Computed values

| crystal | symmetry | case | method | remark | result |
|---|---|---|---|---|---|
| Nb$_{3}$Si | #221 | - | PBEsol | doubtful: the cell is unstable against strain in DFT | elastic stiffness coefficient c$_{11}$ 123.2 GPa; elastic stiffness coefficient c$_{12}$ 223.8 GPa; elastic stiffness coefficient c$_{44}$ 82.90 GPa |
| HfTiSi | R3m | - | PET-OMat-S (machine-learned potential) | - | elastic stiffness coefficient c$_{11}$ 105.9 GPa; elastic stiffness coefficient c$_{12}$ 109.5 GPa; elastic stiffness coefficient c$_{13}$ 77.99 GPa; elastic stiffness coefficient c$_{33}$ 168.1 GPa; elastic stiffness coefficient c$_{44}$ 79.83 GPa |
| PdCu$_{2}$Sn | #187 | - | PET-OMat-S (machine-learned potential) | doubtful: the cell is unstable against strain in DFT | elastic stiffness coefficient c$_{11}$ 97.24 GPa; elastic stiffness coefficient c$_{12}$ 128.0 GPa; elastic stiffness coefficient c$_{13}$ 81.66 GPa; elastic stiffness coefficient c$_{33}$ 148.1 GPa; elastic stiffness coefficient c$_{44}$ 28.47 GPa |
| MnCdSn$_{2}$N$_{2}$P$_{2}$ | #156 | 1/1 SL | PET-OMat-S (machine-learned potential) | - | elastic stiffness coefficient c$_{11}$ 56.63 GPa; elastic stiffness coefficient c$_{12}$ 22.37 GPa; elastic stiffness coefficient c$_{13}$ 16.63 GPa; elastic stiffness coefficient c$_{33}$ 37.37 GPa; elastic stiffness coefficient c$_{44}$ -47.50 GPa |
| TlScSe$_{2}$ | #140 | - | PBEsol | doubtful: the cell is unstable against strain in DFT | elastic stiffness coefficient c$_{11}$ 43.64 GPa; elastic stiffness coefficient c$_{12}$ 13.25 GPa; elastic stiffness coefficient c$_{13}$ 18.02 GPa; elastic stiffness coefficient c$_{33}$ 89.69 GPa; elastic stiffness coefficient c$_{44}$ -30.65 GPa |
| AgCuSn$_{2}$ | #156 | - | PBEsol | doubtful: the cell is unstable against strain in DFT | elastic stiffness coefficient c$_{11}$ 68.03 GPa; elastic stiffness coefficient c$_{12}$ 71.14 GPa; elastic stiffness coefficient c$_{13}$ 67.90 GPa; elastic stiffness coefficient c$_{33}$ 89.45 GPa; elastic stiffness coefficient c$_{44}$ -19.33 GPa |
| cubic double perovskite Cs$_{2}$AgInBr$_{6}$ | - | - | PBE | doubtful: the cell is unstable against strain in DFT | elastic stiffness coefficient c$_{11}$ 8.48 GPa; elastic stiffness coefficient c$_{12}$ 28.32 GPa; elastic stiffness coefficient c$_{44}$ 9.10 GPa |
| rock-salt ZnO | Fm-3m | - | PBEsol | doubtful | elastic stiffness coefficient c$_{11}$ 257.3 GPa |
| Ti$_{2}$Cd | #139 | - | PET-OMAD-S (machine-learned potential) | - | elastic stiffness coefficient c$_{11}$ 185.6 GPa; elastic stiffness coefficient c$_{12}$ 36.40 GPa; elastic stiffness coefficient c$_{13}$ 60.58 GPa; elastic stiffness coefficient c$_{33}$ 156.3 GPa; elastic stiffness coefficient c$_{44}$ 64.36 GPa |